First-principles data

[r2SCAN meta-GGA] Lu₁₁Y₅O₂₄ (lutetium yttrium oxide) in C2, no. 5: Lu 5d electron count per atom (filled states) = 1.2, lutetium 5d band centre (filled states only, valence band top at zero) = -2.42 eV, Lu 4f electron count per atom (filled states) = 14, lutetium 4f band centre (filled states only, valence band top at zero) = -1.54 eV, Y 4d electron count per atom (filled states) = 1.2, yttrium 4d band centre (filled states only, valence band top at zero) = -2.45 eV
[r2SCAN meta-GGA] La2Ag2O2TeS in P4mm: O 2p electron count per atom (filled states) = 4.7, oxygen 2p band centre (filled states only, valence band top at zero) = -3.37 eV, Te 5s electron count per atom (filled states) = 1.8, tellurium 5s band centre (filled states only, valence band top at zero) = -10.93 eV, Te 5p electron count per atom (filled states) = 4.7, tellurium 5p band centre (filled states only, valence band top at zero) = -2.23 eV
[r²SCAN+U] Li2CuO2 in C2/m: Cu 3d electron count per atom (filled states) = 9.2, copper 3d band centre (filled states only, valence band top at zero) = -4.03 eV, O 2p electron count per atom (filled states) = 5.3, oxygen 2p band centre (filled states only, valence band top at zero) = -2.92 eV
[r2SCAN meta-GGA] Y2Pt3CuSi4 in P-4m2: Y 4d electron count per atom (filled states) = 2.2, mean energy of the filled yttrium 4d states measured from the Fermi level = -2.84 eV, Pt 5d electron count per atom (filled states) = 8.9, mean energy of the filled platinum 5d states measured from the Fermi level = -4.69 eV, Cu 3d electron count per atom (filled states) = 9.7, mean energy of the filled copper 3d states measured from the Fermi level = -3.52 eV
[r²SCAN+rVV10] C₁₁H₁₃NO₃ in P-1, no. 2: C 2p electron count per atom (filled states) = 2.7, carbon 2p band centre (filled states only, valence band top at zero) = -4.90 eV, H 1s electron count per atom (filled states) = 0.6, hydrogen 1s band centre (filled states only, valence band top at zero) = -5.50 eV, O 2p electron count per atom (filled states) = 4.6, oxygen 2p band centre (filled states only, valence band top at zero) = -4.16 eV
[r2SCAN meta-GGA] intermetallic CrNiIr₆ in P4/mmm, no. 123: Cr 3d electron count per atom (filled states) = 5.0, mean energy of the filled chromium 3d states measured from the Fermi level = -2.53 eV, Ni 3d electron count per atom (filled states) = 8.7, mean energy of the filled nickel 3d states measured from the Fermi level = -2.39 eV, Ir 5d electron count per atom (filled states) = 7.9, mean energy of the filled iridium 5d states measured from the Fermi level = -3.71 eV
[r2SCAN meta-GGA] KCuZnS₂ (potassium copper zinc sulfide) in Cmme, no. 67: K 3p electron count per atom (filled states) = 6.0, potassium 3p band centre (filled states only, valence band top at zero) = -14.24 eV, Cu 3d electron count per atom (filled states) = 9.7, copper 3d band centre (filled states only, valence band top at zero) = -1.66 eV, Zn 3d electron count per atom (filled states) = 10, zinc 3d band centre (filled states only, valence band top at zero) = -6.78 eV
[r2SCAN meta-GGA] Hf₄N₃ (hafnium nitride) in C2/m, no. 12: Hf 5d electron count per atom (filled states) = 2.6, mean energy of the filled hafnium 5d states measured from the Fermi level = -3.35 eV, N 2p electron count per atom (filled states) = 4.1, mean energy of the filled nitrogen 2p states measured from the Fermi level = -5.42 eV
[r²SCAN+rVV10] TlGeSbSe₃ in P2₁/m, no. 11: Sb 5s electron count per atom (filled states) = 1.9, antimony 5s band centre (filled states only, valence band top at zero) = -8.29 eV, Sb 5p electron count per atom (filled states) = 2.4, Se 4p electron count per atom (filled states) = 4.4, selenium 4p band centre (filled states only, valence band top at zero) = -2.84 eV
[r2SCAN meta-GGA] La2NiIr3Sb4 in P-4m2: La 5d electron count per atom (filled states) = 2.2, mean energy of the filled lanthanum 5d states measured from the Fermi level = -2.57 eV, La 4f electron count per atom (filled states) = 0.2, mean energy of the filled lanthanum 4f states measured from the Fermi level = -1.74 eV, Ni 3d electron count per atom (filled states) = 9.0, mean energy of the filled nickel 3d states measured from the Fermi level = -1.59 eV
[r2SCAN meta-GGA] intermetallic LaNiIn₅ in P4/mmm, no. 123: In 5s electron count per atom (filled states) = 1.1, mean energy of the filled indium 5s states measured from the Fermi level = -5.55 eV, In 5p electron count per atom (filled states) = 1.9, mean energy of the filled indium 5p states measured from the Fermi level = -3.07 eV
[r²SCAN+U] Ni₂PtUO₈ (nickel platinum uranium oxide) in Cmmm, no. 65: Ni 3d electron count per atom (filled states) = 8.1, mean energy of the filled nickel 3d states measured from the Fermi level = -3.13 eV, Pt 5d electron count per atom (filled states) = 7.3, mean energy of the filled platinum 5d states measured from the Fermi level = -4.83 eV, U 6d electron count per atom (filled states) = 1.6, mean energy of the filled uranium 6d states measured from the Fermi level = -4.49 eV
[r2SCAN meta-GGA] Co2RhSi2 in P4/mbm: Co 3d electron count per atom (filled states) = 8.0, mean energy of the filled cobalt 3d states measured from the Fermi level = -2.15 eV, Rh 4d electron count per atom (filled states) = 8.4, mean energy of the filled rhodium 4d states measured from the Fermi level = -2.86 eV, Si 3p electron count per atom (filled states) = 2.9, mean energy of the filled silicon 3p states measured from the Fermi level = -5.10 eV
[r2SCAN meta-GGA] intermetallic AgZnIn in P4/nmm, no. 129: In 5p electron count per atom (filled states) = 2.2, mean energy of the filled indium 5p states measured from the Fermi level = -3.46 eV
[r2SCAN meta-GGA] BiRhTe (bismuth rhodium telluride) in P2₁3, no. 198: Bi 6s electron count per atom (filled states) = 1.8, bismuth 6s band centre (filled states only, valence band top at zero) = -10.93 eV, Bi 6p electron count per atom (filled states) = 3.0, bismuth 6p band centre (filled states only, valence band top at zero) = -2.96 eV, Rh 4d electron count per atom (filled states) = 8.4, rhodium 4d band centre (filled states only, valence band top at zero) = -2.44 eV
[r2SCAN meta-GGA] MnCoAs₂ (manganese cobalt arsenide) in Pnnm, no. 58: As 4p electron count per atom (filled states) = 3.8, mean energy of the filled arsenic 4p states measured from the Fermi level = -3.87 eV